Computed values

Within r²SCAN+rVV10, Pm-3m Pd3Sn(100) on P63/mmc Tl(0001), fit 3 is found to have a work of separation of 2.46 J/m², a shortest distance across of 2.69 Å and a contact potential of 1.27 eV.

an InP(110)/Ba$_{3}$P$_{4}$(110) junction was studied in r²SCAN+rVV10, where its work of separation equals 0.701 J/m², its shortest distance across equals 2.56 Å and its interface dipole equals 1.45 eV.

a WSi$_{2}$(001)/Ba$_{4}$Sb$_{2}$O(001) junction was studied in r²SCAN+rVV10 (remark: this method failed a lab check: work of separation), where its work of separation equals 0.93 J/m².

Within r²SCAN+rVV10, Pm-3m NdB6(111) on Pm-3m YPd3(111) is found to have a work of separation of 3.65 J/m², a shortest distance across of 2.27 Å and a contact potential of 0.00589 eV.

Within r²SCAN+rVV10, a Cu(111) coating on MnP-structured IrSi(010) is found to have a work of separation of 3.41 J/m², a work of adhesion (at most twice the metal's surface energy) of 3.41 J/m² and a spacing of 1.92 Å.

Within r²SCAN+rVV10, a Cu(111)/LuRh$_{2}$(111) junction is found to have a work of separation of 3.76 J/m², a shortest distance across of 2.59 Å and a contact potential of -0.507 eV.

Within r²SCAN+rVV10, F-43m GaAs(110) on Pnnm FeAs2(010) is found to have a work of separation of 0.83 J/m², a shortest distance across of 2.43 Å and an interface dipole of -0.53 eV.

Within r²SCAN+rVV10, a LiO(0001)/Mg$_{4}$Nb$_{2}$O$_{9}$(0001) junction is found to have a work of separation of 1.64 J/m², a shortest distance across of 2.02 Å and an interface dipole of -1.21 eV.

F-43m ScAuSn(110) on I-42d AgAlSe2(101) was studied in r²SCAN+rVV10, where its work of separation equals 1.43 J/m², its shortest distance across equals 2.52 Å and its interface dipole equals -0.40 eV.

Fd-3m ZrMo2(111) on P4/mmm CoPt(101) was studied in r²SCAN+rVV10, where its work of separation equals 4.92 J/m², its shortest distance across equals 2.62 Å and its contact potential equals -0.345 eV.

Within r²SCAN+rVV10, a hexagonal Co(0001)/BaNb$_{2}$O$_{6}$(001) junction (remark: this method failed a lab check: work of separation) is found to have a work of separation of 1.46 J/m².

a Ni(001) coating on wurtzite-structured BeO(10$\bar{1}$0) was studied in r²SCAN+rVV10 (remark: this method failed a lab check: a work of adhesion's change between two substrates), where its work of separation equals 1.11 J/m², its work of adhesion (at most twice the metal's surface energy) equals 1.11 J/m² and its contact angle equals 128 degrees. When Ni on BeO is measured, the work of adhesion is 0.187 J/m² (liquid metal).